Calculated properties

Within HSE06 hybrid DFT, WPbCaO₆ (space group P312) is found to have a calculated minimum direct band gap of 3.060 eV.

Within sX-LDA, BiAgCa₂Se₄ (space group P2/m) is found to have a calculated minimum direct band gap of 1.430 eV.